DFT results

Q: What does r2SCAN+SOC give for Na4Cd2Si3O10 (#15)?
A: The spin-orbit-induced spin splitting in the valence band is 0.00 meV, the α (VB spin splitting) is 0.00 eV Å, the spin-splitting energy ΔE (CB) is 0.00 meV and the conduction-band spin-splitting constant α is 0.00 eV Å.

Q: What does r2SCAN give for RbCuCl3 (rubidium copper trichloride) (#15)?
A: The Ps is 0.0 μC/cm².